First-principles data

| Compound | Space group | Functional | Remark | Result |
|---|---|---|---|---|
| monoclinic HfCu16Bi7O32 | C2, #5 | r2SCAN+U | the magnetic order is undecided | largest atomic moment 0.63 μB; magnetisation 0.09 T; size of the spin polarisation at Fermi level 92 %; lead of parallel spins over the best other order -5 meV per magnetic atom |
| triclinic RuCa3O5 | P-1, #2 | r2SCAN | the magnetic order is undecided | largest atomic moment 1.10 μB; magnetisation 0.20 T; size of the spin polarisation at Fermi level 100 %; lead of parallel spins over the best other order 0.0 meV per magnetic atom |
| rhombohedral ScBi16Gd15O48 | R3, #146 | r2SCAN | the magnetic order is undecided | largest atomic moment 6.85 μB; magnetisation 0.06 T; lead of parallel spins over the best other order -3 meV per magnetic atom |
| tetragonal Pd2NiCa | P4/mmm, #123 | PBEsol | - | largest atomic moment 0.56 μB; magnetisation 0.13 T; size of the spin polarisation at Fermi level 60 %; lead of parallel spins over the best other order 22 meV per magnetic atom |